Q: What does r²SCAN give for rhombohedral Al₄AsInSb₄ (space group #160) (+1.5% [112̄0] uniaxial strain, lateral dimensions fixed)?
A: The lowest zone-centre optic mode frequency (negative when imaginary) is 32.52 cm⁻¹.

Task: estimate the EAM (force field) result for tetragonal CuPd₅Ti₂ (space group #139) ((001)-plane biaxial strain: -1.2%).
Answer: lowest zone-centre optic mode frequency (negative when imaginary) 49.63 cm⁻¹

Q: What does SevenNet-0 (machine-learned potential) give for tetragonal Al₄Ir₆TaV (space group #139)?
A: The lowest zone-centre optic mode frequency (negative when imaginary) is 40.32 cm⁻¹.

Q: What does r²SCAN give for LiSeSbS (space group Pm)?
A: The lowest zone-centre optic mode frequency (negative when imaginary) is 80.10 cm⁻¹.

Q: What does GGA-PBEsol give for orthorhombic Al₂GaP₃ (space group #44) (under an applied pressure of 8 GPa)?
A: The lowest zone-centre optic mode frequency (negative when imaginary) is 99.60 cm⁻¹, the directionally averaged lattice thermal conductivity κL at room temperature is 36.87 W/m·K and the κl,avg (300 K, no isotope scattering) is 37.56 W/m·K.

Task: estimate the rVV10 result for trigonal HfS₄Sn (space group #156) (uniaxially strained by +4.5% along [11̄00]).
Answer: lowest zone-centre optic mode frequency (negative when imaginary) 21.09 cm⁻¹

Task: estimate the GGA-PBEsol result for tetragonal AsBaHHg (space group #129) ((001)-plane biaxial strain: -1.5%).
Answer: lowest zone-centre optic mode frequency (negative when imaginary) 31.87 cm⁻¹

Task: estimate the BEEF-vdW result for TaCu2 (space group P6/mmm).
Answer: lowest zone-centre optic mode frequency (negative when imaginary) 77.11 cm⁻¹

Task: estimate the HSE06 result for monoclinic Ag₂CdSSe₃Si (space group #8) (ε_biax = +2% in the (001) plane, all other strains zero).
Answer: lowest zone-centre optic mode frequency (negative when imaginary) 38.96 cm⁻¹

Task: estimate the MACE-MPA-0 (machine-learned potential) result for TaNiSi (space group F-43m).
Answer: lowest zone-centre optic mode frequency (negative when imaginary) 189.8 cm⁻¹

Task: estimate the r2SCAN+rVV10 result for monoclinic MgMoSe₄ (space group #15) ((010)-plane biaxial strain: +3%).
Answer: lowest zone-centre optic mode frequency (negative when imaginary) -39.15 cm⁻¹

Q: What does PET-OMAD-S (machine-learned potential) give for orthorhombic CdHg₂STe₂ (space group #21)?
A: The lowest zone-centre optic mode frequency (negative when imaginary) is -31.23 cm⁻¹.

Q: What does r2SCAN+D3(BJ) give for Te (space group P41)?
A: The lowest zone-centre optic mode frequency (negative when imaginary) is 38.31 cm⁻¹.

Task: estimate the PET-MAD-S 1.6 (machine-learned potential) result for Sn5S3Se2 (space group R-3m) (on the lattice of Pb5S3Se2).
Answer: lowest zone-centre optic mode frequency (negative when imaginary) -95.95 cm⁻¹

Task: estimate the r2SCAN+D3(BJ) result for B2Cl3I3 (space group P-6) (at 1 GPa).
Answer: lowest zone-centre optic mode frequency (negative when imaginary) 39.48 cm⁻¹

Q: What does GAM give for Hg3ZnSeTe3 (space group Pmm2) (+1.6% biaxial strain in the (001) plane)?
A: The lowest zone-centre optic mode frequency (negative when imaginary) is 20.72 cm⁻¹.

Task: estimate the GGA-PBEsol result for tetragonal CoPtSi₄ (space group #123).
Answer: lowest zone-centre optic mode frequency (negative when imaginary) 133.6 cm⁻¹, phonon resistivity ρph perpendicular to c at room temperature 12.64 micro-ohm cm, c-axis electron-phonon resistivity at room temperature 17.97 micro-ohm cm, electron-phonon mass enhancement parameter λ 0.333 and mean free path of electrons at room temperature 12.74 nm

Q: What does HSE06 give for Ti2AuNiCu2In2 (space group P-4m2)?
A: The lowest zone-centre optic mode frequency (negative when imaginary) is 40.61 cm⁻¹.

Q: What does SevenNet-l3i5 (machine-learned potential) give for trigonal GeSi₉Sn₂ (space group #156)?
A: The lowest zone-centre optic mode frequency (negative when imaginary) is 37.47 cm⁻¹.

Q: What does rVV10 give for triclinic Ga₃S₂SeTe₃Tl₃ (space group #1) (under an applied pressure of 2 GPa)?
A: The lowest zone-centre optic mode frequency (negative when imaginary) is 29.59 cm⁻¹.

Q: What does GGA-PBEsol give for trigonal F₆SrZn₂ (space group #162)?
A: The lowest zone-centre optic mode frequency (negative when imaginary) is 93.72 cm⁻¹, the average high-frequency dielectric constant is 2.320, the n∞ (orientational average) is 1.523 and the birefringence Δn (ne − no) is -0.029.

Q: What does EAM (force field) give for hcp Al (+1.6% [0001] uniaxial strain, lateral dimensions fixed)?
A: The lowest zone-centre optic mode frequency (negative when imaginary) is 123.7 cm⁻¹.

Task: estimate the r²SCAN result for Ga2AlAs3 (space group C222).
Answer: lowest zone-centre optic mode frequency (negative when imaginary) 79.84 cm⁻¹, directionally averaged lattice thermal conductivity κL at room temperature 31.58 W/m·K and κl,avg (300 K, no isotope scattering) 32.07 W/m·K

Q: What does SevenNet-l3i5 (machine-learned potential) give for tetragonal AlFe₂O₆Ti (space group #123)?
A: The lowest zone-centre optic mode frequency (negative when imaginary) is -338.4 cm⁻¹.

Q: What does MACE-MPA-0 (machine-learned potential) give for tetragonal Cu₃NbTi₄ (space group #123)?
A: The lowest zone-centre optic mode frequency (negative when imaginary) is 79.10 cm⁻¹.

Task: estimate the HSE06 result for rhombohedral NiO₃Si (space group #148) (uniaxially strained by -0.75% along [0001]).
Answer: lowest zone-centre optic mode frequency (negative when imaginary) 206.8 cm⁻¹

Q: What does HSE06 give for tetragonal Ca₂CuNPt (space group #123)?
A: The lowest zone-centre optic mode frequency (negative when imaginary) is 34.03 cm⁻¹.

Task: estimate the GGA-PBEsol result for Bi2O2Te (space group I4/mmm) (+1.6% biaxial strain in the (001) plane, other dimensions held).
Answer: lowest zone-centre optic mode frequency (negative when imaginary) 29.72 cm⁻¹

Task: estimate the GGA-PBEsol result for cubic HfNi₃ (space group #221) (in the HfIr₃ lattice).
Answer: lowest zone-centre optic mode frequency (negative when imaginary) 100.3 cm⁻¹

Task: estimate the r2SCAN+D3(BJ) result for orthorhombic SiS2 (space group Ibam) (-1.5% uniaxial strain along [100]).
Answer: lowest zone-centre optic mode frequency (negative when imaginary) 84.76 cm⁻¹

Task: estimate the PET-MAD-S 1.6 (machine-learned potential) result for Hg3SSe2 (space group P3m1) (-0.8% uniaxial strain along [11-20]).
Answer: lowest zone-centre optic mode frequency (negative when imaginary) 16.21 cm⁻¹

Q: What does optB88-vdW give for t-Se (remark: doubtful: it relaxed to a cell whose proportions differ from the given one's by over 8%)?
A: The lowest zone-centre optic mode frequency (negative when imaginary) is 114.3 cm⁻¹.